* Si1 Ti2 in P4/nmm, tetragonal: DFT-LDA unit cell volume (6 atoms) 89.22 Å³
* Mo1 Si6 W2 in C222, orthorhombic: MACE-MPA-0+D3(BJ) (machine-learned potential) unit cell volume (Z = 2) 235.9 Å³